Calculated properties

r2SCAN+rVV10 with HSE06 band edges gives the orthorhombic LaAsTe(001)/marcasite-type OsSb2(010) heterojunction a conduction-band offset (LaAsTe minus OsSb2) of -0.07 eV.

r2SCAN+rVV10 with dielectric-dependent hybrid r2SCAN band edges predicts that Fd-3m Ge(110) on I-42d CuGaSe2(110) (remark: this method missed its lab check) has a conduction-band offset (Ge minus CuGaSe2) of 0.13 eV.

r2SCAN+rVV10 with dielectric-dependent hybrid r2SCAN band edges predicts that the cubic AlAs(110)/cubic ZnSe(110) heterojunction (remark: this method missed its lab check) has a conduction-band offset (AlAs minus ZnSe) of 0.18 eV.

hybrid DFT (HSE06) predicts that the zinc-blende AlSb(100)/cubic GaSb(100) heterojunction, coincidence cell 2 (remark: this method missed its lab check) has a conduction-band offset (AlSb minus GaSb) of 0.46 eV. In experiments on the interface of GaSb with AlSb, the conduction band offset is 0.5 eV (in size, superlattice, photoemission).

r2SCAN+rVV10 with HSE06 band edges gives F-43m AlAs(110) on Fd-3m Si(110) (remark: this method missed its lab check) a conduction-band offset (AlAs minus Si) of 0.31 eV.